DFT results

formula; space group; system; method; remark; result
KTlIn2TeSe3; C2/c; -; Boltzmann equation in r2SCAN+rVV10; -; mean relative phonon linewidth at 300 K (BTE, r2SCAN) 29.90 %
TiCo6Al; P4/mmm; -; r²SCAN; -; "electric field gradient (EFG) Vzz at titanium nuclei -0.02 ×10²¹ V/m²; electric field gradient (EFG) Vzz at aluminum nuclei 0.06 ×10²¹ V/m²; (Vxx − Vyy)/Vzz at the Al site 0.00; magnitude of CQ(Al) 0.222 MHz; maximum aluminum nuclear quadrupole resonance (NQR) frequency 0.066 MHz"
ScNiPt4Ga2; P4/mmm; -; r²SCAN; -; bulk modulus K 197 GPa
PtSi(101) covered by NbB(111); -; -; r2SCAN+rVV10; -; "separation work 3.44 J/m2; shortest interatomic distance across the interface 2.08 angstrom; ΔΦ (film relative to the substrate) -0.92 eV"
Ba3In2O5Cl2; I4/mmm; electrons; r2SCAN+SOC; -; "900 K Seebeck coefficient when doped to 1e+18 carriers per cubic centimeter -512 μV K⁻¹; 900 K Seebeck coefficient when doped to 1e+19 carriers per cubic centimeter -316 μV K⁻¹; 900 K Seebeck coefficient when doped to 1e+20 carriers per cubic centimeter -135 μV K⁻¹"
non-crystalline GeSbTe (atomic ratio Ge:Sb:Te = 25:38:37); -; -; r2SCAN+rVV10; a learned potential made the glass; "vibrational specific heat (harmonic, T = 500 K) 0.221 J/g·K; vibrational specific heat (harmonic, T = 600 K) 0.222 J/g·K"
RbCr5Se8; C2/m; at a temperature of 300 K; r²SCAN; -; "ω at 50% κph accumulation (100 nm grains) 79 cm^-1; ω at 90% κph accumulation (100 nm grains) 155 cm^-1"
SrH2CaO2BrCl; Cm; -; G0W0+BSE; -; "lowest direct exciton binding energy 0.669 eV; spectral position of the lowest-energy bright exciton 6.281 eV; BSE refractive index at 589 nm 1.751"
LaOF(100)/TlI(010) stack; -; -; r2SCAN+rVV10 with HSE06 band edges; -; valence band offset of the film with respect to the substrate -1.90 eV
ZnTe(001) with a VSi2 overlayer; -; -; r2SCAN with HSE06 band edges; "this method failed a lab check: a barrier's change between two contacts on one III–V crystal; this method failed a lab check: a barrier's change between two nitrides or other such compounds on Si or Ge"; "Schottky barrier height for electrons 1.43 eV; Schottky barrier height for holes 0.531 eV"
Cs3CdH5; I4/mcm; -; HSE06; -; "high-frequency relative permittivity 3.05; n 1.75; linear birefringence 0.025; below-bandgap Fresnel reflectance 0.074; electronic polarizability volume 21.6 Å³ per formula unit"
NbPt; P4/nmm; -; r²SCAN; -; enthalpy of formation -0.6 eV/atom
FeAs2O4; P42/mbc; -; r2SCAN+U; -; "first-neighbor distance r(As–O) 1.74 angstrom; first-neighbor distance r(Fe–O) 2.07 angstrom"
Sc3Ga; P63/mmc; -; r²SCAN; -; "saturation magnetisation μ_0M_s 0.25 T; spin polarization of the density of states at the Fermi level 73 %"
Ag3AsO4; P-43n; iron dopant on an arsenic site (Fe_As), 1/4 substitution; MS1; -; "density of states within about 0.4 eV of the Fermi energy 0.151 states/eV per atom; spin polarisation in the vicinity of the Fermi level 61.05 %; total magnetic moment per cell 2.849 Bohr magnetons; maximum atom-resolved spin moment 2.221 Bohr magnetons"
ZrTiSe; P4/nmm; -; r²SCAN; -; "bare Drude plasma energy 2.47 eV; smallest principal Drude plasma energy ħω_p 1.48 eV; energy of the lowest-lying plasmon 18.93 eV; total solar absorptance of an opaque surface 51 %; light transmittance τv of a 10 nm layer 25 %; width of the hyperbolic region 0.00 eV"